First-principles data

orthorhombic Ca2Fe2O5 (Pbam) by r2SCAN+U -> formation energy -2.41 eV atom⁻¹; vs lab value: Ca2Fe2O5 (Pnma): formation enthalpy = -511.3 kcal/mol (298 K)
tetragonal Al6MgSc (P4/mmm), (001) biaxial strain, ε∥ = +1%, ε⊥ = 0 by rev-vdW-DF2 -> N(E) within ~0.2 eV of EF 0.436 states/eV per atom, energy relative to the unstrained structure 2.001 meV/atom, mean in-plane stress σ∥ (positive = tensile) 1.716 GPa
orthorhombic La3N2 (Fddd) by r2SCAN+rVV10 -> volume 22.3 A^3/atom
trigonal Br6ClSeTa3 (P3m1) by r2SCAN+rVV10 -> effective mass of electrons 2.60 m_0
glassy Se48Ge31Ga11Te10 by r2SCAN+rVV10 (remark: a learned potential made the glass) -> density 4.75 g cm⁻³
orthorhombic As2CsGa2O7Rb (Imm2) by r2SCAN shifted to the HSE06 gap -> threshold energy for direct absorption of 1 per micrometer 5.10 eV, calculated absorption edge offset above Eg 0.15 eV, threshold energy for direct absorption of 10 per micrometer 5.60 eV, direct absorption coefficient at 589 nm 0.00 per μm, η_max of an ideal 0.5 μm thick solar cell (direct transitions only) 0.0 %
orthorhombic Cl4EuLa3O4 (Pmm2) by r2SCAN -> shortest Eu–O bond length 2.30 Å, shortest La–O bond length 2.37 Å, shortest La–Cl bond length 3.15 Å, shortest Eu–Cl bond length 3.18 Å
YAu on AlN(000-1) by r2SCAN -> interfacial energy σ 0.95 J/m2
trigonal Ga5P6RbSn (P3m1) by HSE06 -> calculated Eg^dir 1.33 eV, density 4.16 g cm⁻³, ΔE vs. competing phases 26 meV/atom
tetragonal HfO6TaV (P42nm) by r2SCAN+U -> electron DOS mass mde 5.1 m_0, 300 K effective density of conduction-band states NC 2.9e+20 cm⁻³, energy offset of the next same-spin conduction band 0.02 eV, effective mass of holes 14 m_0, effective hole mass for density of states calculations 9.4 m_0, effective density of states in the valence band at 300 K 7.3e+20 cm⁻³
monoclinic PRuS (P21/c), V_Ru by r2SCAN with HSE06 band edges (remark: further charges may be stable) -> FWHM at 300 K of the luminescence from hole capture by a centre of charge 0 0.20 eV
Ca3InP3 (Pnma) by r2SCAN -> √⟨u²⟩ per Cartesian component for Ca at 298 K 0.103 Å, √⟨u²⟩ per Cartesian component for In at 298 K 0.093 Å, √⟨u²⟩ per Cartesian component for P at 298 K 0.095 Å
NbVMo14 (Cmmm) by r2SCAN -> spectral reflectance R(λ) at 450 nm 59 %, spectral reflectance R(λ) at 550 nm 59 %, spectral reflectance R(λ) at 633 nm 61 %, spectral reflectance R(λ) at 650 nm 61 %
trigonal AsO6SbSr (P312) by r2SCAN (remark: signs depend on the cell's orientation) -> ionic contribution to the electro-optic coefficient r22 -0.24 pm/V, ionic contribution to the electro-optic coefficient r41 0.02 pm/V
monoclinic Ba2BiLaO6 (C2/m) by HSE06 -> calculated band-gap energy 3.54 eV; vs lab value: optical gap = 1.77 eV (monoclinic double perovskite, powder, diffuse reflectance)
Rb3Pa2H2O5 (I4/mmm) by r2SCAN -> ε″ (interband, 3 eV) 0.03, ε″ (interband, 5 eV) 2.9